DFT results

Q: What does r2SCAN give for SnPtSc [Pnma]?
A: The spectral width of the hyperbolic region is 0.00 eV, the chroma is 2, the L* is 72, the redness (a*) is -1, the CIELAB b* is -2 and the smallest eigenvalue of the plasma frequency tensor is 3.20 eV.

Task: estimate the r2SCAN result for AlCu$_2$ [I4/mmm].
Answer: spectral width of the hyperbolic region 0.00 eV, chroma 16, L* 77, redness (a*) 16, CIELAB b* 3 and smallest eigenvalue of the plasma frequency tensor 6.47 eV

Q: What does r2SCAN give for ZnNiLu$_2$ [Fm-3m]?
A: The spectral width of the hyperbolic region is 0.00 eV, the chroma is 8, the L* is 67, the redness (a*) is 4, the CIELAB b* is -7 and the smallest eigenvalue of the plasma frequency tensor is 4.75 eV.

Q: What does r2SCAN give for In$_3$Sr$_4$Ge$_4$ [C2/m]?
A: The spectral width of the hyperbolic region is 0.10 eV, the chroma is 4, the L* is 75, the redness (a*) is 3, the CIELAB b* is -4 and the smallest eigenvalue of the plasma frequency tensor is 1.81 eV.

Task: estimate the r2SCAN result for BaNb7O9 [P4/mmm].
Answer: spectral width of the hyperbolic region 0.01 eV, chroma 7, L* 73, redness (a*) -2, CIELAB b* 7 and smallest eigenvalue of the plasma frequency tensor 1.54 eV

Q: What does r2SCAN give for Al$_3$Ga$_2$Pd [I4cm]?
A: The spectral width of the hyperbolic region is 0.00 eV, the chroma is 2, the L* is 86, the redness (a*) is 0.00, the CIELAB b* is -2 and the smallest eigenvalue of the plasma frequency tensor is 3.16 eV.

Task: estimate the r2SCAN result for Sc$_2$GeSi$_2$ [Pmmn].
Answer: spectral width of the hyperbolic region 0.00 eV, chroma 1, L* 77, redness (a*) 0.00, CIELAB b* -1 and smallest eigenvalue of the plasma frequency tensor 2.69 eV

Task: estimate the r2SCAN result for ReHf [Fd-3m].
Answer: spectral width of the hyperbolic region 0.00 eV, chroma 5, L* 81, redness (a*) -1, CIELAB b* 5 and smallest eigenvalue of the plasma frequency tensor 6.95 eV

Q: What does r2SCAN give for PdMgCa$_3$ [Pm-3m]?
A: The spectral width of the hyperbolic region is 0.00 eV, the chroma is 4, the L* is 89, the redness (a*) is 2, the CIELAB b* is 4 and the smallest eigenvalue of the plasma frequency tensor is 4.15 eV.

Task: estimate the r2SCAN result for BiTe [P-3m1].
Answer: spectral width of the hyperbolic region 0.00 eV, chroma 2, L* 90, redness (a*) -1, CIELAB b* -1 and solar absorptivity of a planar surface 31 %

Task: estimate the r2SCAN+rVV10 result for Ga$_2$Zr [Cmmm].
Answer: spectral width of the hyperbolic region 0.00 eV, chroma 2, L* 78, redness (a*) 1, CIELAB b* -1 and smallest eigenvalue of the plasma frequency tensor 3.53 eV

Task: estimate the r2SCAN result for SnPb$_2$Ca [P4/mmm].
Answer: spectral width of the hyperbolic region 0.00 eV, chroma 2, L* 93, redness (a*) 0.00, CIELAB b* 2 and smallest eigenvalue of the plasma frequency tensor 4.47 eV

Task: estimate the r2SCAN result for Au$_2$Sb$_4$Te$_3$ [P-3m1].
Answer: spectral width of the hyperbolic region 0.00 eV, chroma 0.00, L* 94, redness (a*) 0.00, CIELAB b* 0.00 and smallest eigenvalue of the plasma frequency tensor 5.17 eV

Q: What does r2SCAN give for GaPtPd [Pnma]?
A: The spectral width of the hyperbolic region is 0.00 eV, the chroma is 8, the L* is 82, the redness (a*) is 0.00, the CIELAB b* is 8 and the smallest eigenvalue of the plasma frequency tensor is 3.82 eV.

Q: What does r2SCAN give for PtCaSr [Pnma]?
A: The spectral width of the hyperbolic region is 0.00 eV, the chroma is 27, the L* is 81, the redness (a*) is -6, the CIELAB b* is 26 and the smallest eigenvalue of the plasma frequency tensor is 2.43 eV.

Task: estimate the r2SCAN result for IrYP [Pnma].
Answer: spectral width of the hyperbolic region 0.00 eV, chroma 3, L* 71, redness (a*) 3, CIELAB b* 0.00 and smallest eigenvalue of the plasma frequency tensor 2.26 eV

Q: What does r2SCAN give for PtCaSb [Pnma]?
A: The spectral width of the hyperbolic region is 0.00 eV, the chroma is 4, the L* is 67, the redness (a*) is -1, the CIELAB b* is -3 and the smallest eigenvalue of the plasma frequency tensor is 3.22 eV.

Q: What does r2SCAN give for Hf3Rh4 [R-3]?
A: The spectral width of the hyperbolic region is 0.00 eV, the chroma is 4, the L* is 74, the redness (a*) is 3, the CIELAB b* is 3 and the smallest eigenvalue of the plasma frequency tensor is 2.61 eV.

Q: What does r2SCAN give for AuO$_2$ (gold dioxide) [P4$_2$/mnm]?
A: The spectral width of the hyperbolic region is 0.00 eV, the chroma is 25, the L* is 61, the redness (a*) is 25, the CIELAB b* is 4 and the smallest eigenvalue of the plasma frequency tensor is 3.99 eV.

Task: estimate the r2SCAN+rVV10 result for CoZr$_4$P [P4/mcc].
Answer: spectral width of the hyperbolic region 0.00 eV, chroma 3, L* 79, redness (a*) 0.00, CIELAB b* 3 and smallest eigenvalue of the plasma frequency tensor 2.34 eV

Task: estimate the r2SCAN result for Sr$_2$LiGe$_3$ [P6/mmm].
Answer: spectral width of the hyperbolic region 0.07 eV, chroma 1, L* 69, redness (a*) 0.00, CIELAB b* 1 and smallest eigenvalue of the plasma frequency tensor 1.63 eV

Q: What does r2SCAN give for BiTl$_2$Na [Fm-3m]?
A: The spectral width of the hyperbolic region is 0.00 eV, the chroma is 7, the L* is 82, the redness (a*) is -1, the CIELAB b* is -7 and the smallest eigenvalue of the plasma frequency tensor is 1.71 eV.

Task: estimate the r2SCAN result for In$_2$Mg$_2$Ba [I4/mmm].
Answer: spectral width of the hyperbolic region 0.00 eV, chroma 12, L* 80, redness (a*) -1, CIELAB b* 12 and smallest eigenvalue of the plasma frequency tensor 4.24 eV

Task: estimate the r2SCAN result for Ga$_2$Mg$_6$Ge [P-62m].
Answer: spectral width of the hyperbolic region 0.00 eV, chroma 5, L* 84, redness (a*) 0.00, CIELAB b* -5 and smallest eigenvalue of the plasma frequency tensor 4.04 eV